DFT results

Fe₃GaGe₂ (iron gallium germanide) in P6/mmm, #191, wavelength: 413, thickness: 10 / DFT (r2SCAN) / smallest eigenvalue of the plasma frequency tensor 2.40 eV / second-largest principal plasma energy ħω_p as a fraction of the largest 0.83 / reflectance at 413 nm 47 % / localised surface plasmon Q factor (−ε1/ε2) for 413 nm light 0.00 / L* 78 / color coordinate a* -1